Crystal; Space group; System; Theory; Remark; Result
tetragonal ordered Mg0.6Hg0.4Se; I-4m2, No. 119; -; r²SCAN+rVV10; -; "maximum M2 (longitudinal acoustic mode) 17.68 10⁻¹⁵ s³/kg; maximum Brillouin figure of merit n⁷p²/(ρv) 135 10⁻⁹ m² s/kg; pressure dependence of the mean index of refraction d⟨n⟩/dP -7.95 10⁻³ per GPa; stress-optical constant C_max 26.78 per TPa"
monoclinic CaAl4O7; C2/c, No. 15; temperature: 300, mass of: Al, mass: 69.7; Boltzmann equation in r²SCAN, with Al's mass set to 69.7; -; "orientation-averaged phonon thermal conductivity at 300 K from the Boltzmann transport equation using r²SCAN and a modified mass for one element 8.41 W m⁻¹ K⁻¹; lattice thermal conductivity along the most conductive direction at 300 K (BTE, r2SCAN, atomic mass of one element changed) 10.63 W m⁻¹ K⁻¹; lattice thermal conductivity along the least conductive direction at 300 K (BTE, r2SCAN, one element's atomic mass modified) 7.06 W m⁻¹ K⁻¹; lattice thermal conductivity anisotropy κ_max/κ_min at 300 K with one element's mass changed (BTE, r2SCAN) 1.51; r2SCAN BTE isotope-pure κph at T = 300 K, averaged over directions, with one element assigned a different mass 8.43 W m⁻¹ K⁻¹; average phonon linewidth-to-frequency ratio at 300 K from the r2SCAN Boltzmann transport equation with the mass of one element modified 1.19 %"
orthorhombic Li2GeS3; Imm2, No. 44; -; LDA; -; conduction-band effective mass 0.41 mₑ
Si6O7Cl10; P21/m; -; r²SCAN+rVV10; -; "ΔE_hull 17 meV per atom; E_coh 4.89 eV per atom; density 2.18 g cm⁻³"
zinc-blende SiGe; F-43m; B on Si's site next to a vacancy of Si, an ordered alloy; r2SCAN; "B_Si–v_Si(-3) can rearrange into a lower defect; B_Si–v_Si can rearrange into a lower defect"; (-2/-3) CTL above the VBM 0.82 eV
Mn3Fe5; Cmmm; u: 6.2, double counting: fixed, bands: pbesol, kelvin: 600; PBEsol+DMFT at 600 K with U = 6.2 eV and a fixed double counting; -; percentage of magnetic-ion-derived states at the poorer edge of the DMFT gap Eg, reported as 0 if Eg is zero or set by a wide band 0.00 %
Sr2Cu2O5; Pbam; (010) surface, ending in O over Sr; r2SCAN; -; vertical relaxation of surface oxygen (negative towards the centre of the slab) -0.35 angstrom
trigonal ordered Ti0.5Hf0.5S0.5Se1.5; P3m1, No. 156; -; rVV10; -; "DOS near EF (about ±0.2 eV) 0.170 states/eV per atom; G_VRH 23.50 GPa; VRH Young's modulus 58.25 GPa; elastic tensor component C11 115.0 GPa; elastic tensor component C12 26.01 GPa; elastic tensor component C13 12.54 GPa"
tetragonal ScTi2SnC; P4/mmm, No. 123; -; r2SCAN; -; "average Bader volume per Sc atom 10.7 Å^3; average Bader volume per Ti atom 11.8 Å^3; average Bader volume per Sn atom 32.2 Å^3; average Bader volume per C atom 15.1 Å^3"
tetragonal PbBi2O6; P42/mnm, No. 136; -; r2SCAN; -; "bare intraband plasma frequency ħω_p 1.88 eV; lowest bare plasma energy over all polarisations 1.65 eV; lowest bulk plasmon energy 17.35 eV; total solar absorptance of an opaque surface 74 %; VLT (10 nm film) 77 %; width of the hyperbolic frequency range 0.00 eV"
orthorhombic ScInS3; Cmc21, No. 36; -; LDA; -; atomic volume 22.1 Å3/atom
orthorhombic CdPb2S3; Immm, No. 71; +0.8% biaxial strain in the (001) plane; HSE06; -; computed smallest direct gap 1.768 eV